1. TaZr3SnO10 [R3m]: PBEsol unit cell volume (hexagonal axes) 496.5 Å³, number of formula units Z 3
2. Sc3GeSe2 [Immm]: TM unit cell volume 243.3 Å³, number of atoms in the cell 12